First-principles data

We ran hybrid DFT (HSE06) on defect chalcopyrite CoGa2S4 and found that its electronic permittivity is 5.57, its refractive index is 2.36, its birefringence is 0.022, its reflectance below the gap is 0.164 and its electronic polarisability is 20.8 Å³ per formula unit.

We ran DFT (r2SCAN) on cubic AsTe (#225) and found that its shear modulus is 24 GPa and its Young's modulus is 65 GPa.